Simulation summary

When electrons in anatase HfO2 (I41/amd) is calculated with HSE06 + SOC, the Seebeck coefficient at 300 K and a carrier concentration of 1e+18 cm⁻³ is -453 uV/K, the Seebeck coefficient at 300 K and a carrier concentration of 1e+19 cm⁻³ is -259 uV/K, the Seebeck coefficient at 300 K and a carrier concentration of 1e+20 cm⁻³ is -96 uV/K and the Seebeck coefficient at 300 K and a carrier concentration of 1e+21 cm⁻³ is -23 uV/K.
When negative charge carriers (e⁻) in MgCdZn2S4 (I-42m, No. 121) is calculated with r²SCAN + SOC, the Seebeck coefficient at 300 K and a carrier concentration of 1e+18 cm⁻³ is -298 uV/K, the Seebeck coefficient at 300 K and a carrier concentration of 1e+19 cm⁻³ is -124 uV/K and the Seebeck coefficient at 300 K and a carrier concentration of 1e+20 cm⁻³ is -33 uV/K.
When p-type transport in Ta3SBr7 (Cm, No. 8) is calculated with r²SCAN + SOC (remark: The undoped crystal's own electrons and holes change the coefficient by 10 μV/K or more up to 10¹⁸ per cm³ at 600 K and up to 10¹⁹ at 900 K, and the second set's often at heavier doping and lower temperature too. Those values, of which some even have their sign reversed, hang on the gap, and on giving electrons and holes the same relaxation time. r2SCAN usually makes a gap too narrow. HSE06 gives these bands a gap of 1.58 eV; The holes are so heavy that they may hop rather than move in bands, which the calculation assumes), the Seebeck coefficient at 300 K and a carrier concentration of 1e+18 cm⁻³ is 751 uV/K, the Seebeck coefficient at 300 K and a carrier concentration of 1e+19 cm⁻³ is 553 uV/K, the Seebeck coefficient at 300 K and a carrier concentration of 1e+20 cm⁻³ is 354 uV/K and the Seebeck coefficient at 300 K and a carrier concentration of 1e+21 cm⁻³ is 151 uV/K.
When negative charge carriers (e⁻) in 21R-SiC is calculated with r²SCAN + SOC, the Seebeck coefficient at 300 K and a carrier concentration of 1e+18 cm⁻³ is -534 uV/K, the Seebeck coefficient at 300 K and a carrier concentration of 1e+19 cm⁻³ is -336 uV/K, the Seebeck coefficient at 300 K and a carrier concentration of 1e+20 cm⁻³ is -140 uV/K and the Seebeck coefficient at 300 K and a carrier concentration of 1e+21 cm⁻³ is -36 uV/K.
We ran r²SCAN + SOC on p-type transport in La6MgGe2S14 (P3, No. 143) and found that its Seebeck coefficient at 300 K and a carrier concentration of 1e+18 cm⁻³ is 481 uV/K, its Seebeck coefficient at 300 K and a carrier concentration of 1e+19 cm⁻³ is 287 uV/K, its Seebeck coefficient at 300 K and a carrier concentration of 1e+20 cm⁻³ is 127 uV/K and its Seebeck coefficient at 300 K and a carrier concentration of 1e+21 cm⁻³ is 41 uV/K.
When p-type transport in C8H6Br2HgN4 (P21/c, No. 14) is calculated with HSE06 + SOC, the Seebeck coefficient at 300 K and a carrier concentration of 1e+18 cm⁻³ is 567 uV/K, the Seebeck coefficient at 300 K and a carrier concentration of 1e+19 cm⁻³ is 370 uV/K, the Seebeck coefficient at 300 K and a carrier concentration of 1e+20 cm⁻³ is 185 uV/K and the Seebeck coefficient at 300 K and a carrier concentration of 1e+21 cm⁻³ is 59 uV/K.
When electrons in UH12C8O6 (P-1) is calculated with r²SCAN + SOC (remark: The electrons are so heavy that they may hop rather than move in bands, which the calculation assumes), the Seebeck coefficient at 300 K and a carrier concentration of 1e+18 cm⁻³ is -773 uV/K, the Seebeck coefficient at 300 K and a carrier concentration of 1e+19 cm⁻³ is -574 uV/K, the Seebeck coefficient at 300 K and a carrier concentration of 1e+20 cm⁻³ is -375 uV/K and the Seebeck coefficient at 300 K and a carrier concentration of 1e+21 cm⁻³ is -167 uV/K.
We ran r²SCAN + SOC on electrons in ZnO2 (Pa-3) and found that its Seebeck coefficient at 300 K and a carrier concentration of 1e+18 cm⁻³ is -775 uV/K, its Seebeck coefficient at 300 K and a carrier concentration of 1e+19 cm⁻³ is -576 uV/K, its Seebeck coefficient at 300 K and a carrier concentration of 1e+20 cm⁻³ is -378 uV/K and its Seebeck coefficient at 300 K and a carrier concentration of 1e+21 cm⁻³ is -181 uV/K.
We ran r²SCAN + SOC on holes in NaScS2 (R-3m) and found that its Seebeck coefficient at 300 K and a carrier concentration of 1e+18 cm⁻³ is 526 uV/K, its Seebeck coefficient at 300 K and a carrier concentration of 1e+19 cm⁻³ is 334 uV/K, its Seebeck coefficient at 300 K and a carrier concentration of 1e+20 cm⁻³ is 172 uV/K and its Seebeck coefficient at 300 K and a carrier concentration of 1e+21 cm⁻³ is 47 uV/K.
We ran r²SCAN + SOC on holes in PtS2 (R-3m) (remark: The undoped crystal's own electrons and holes change the coefficient by 10 μV/K or more up to 10¹⁹ per cm³ at 900 K, and the second set's often at heavier doping and lower temperature too. Those values, of which some even have their sign reversed, hang on the gap, and on giving electrons and holes the same relaxation time. r2SCAN usually makes a gap too narrow. HSE06 gives these bands a gap of 1.55 eV) and found that its Seebeck coefficient at 300 K and a carrier concentration of 1e+18 cm⁻³ is 692 uV/K, its Seebeck coefficient at 300 K and a carrier concentration of 1e+19 cm⁻³ is 494 uV/K, its Seebeck coefficient at 300 K and a carrier concentration of 1e+20 cm⁻³ is 295 uV/K and its Seebeck coefficient at 300 K and a carrier concentration of 1e+21 cm⁻³ is 93 uV/K.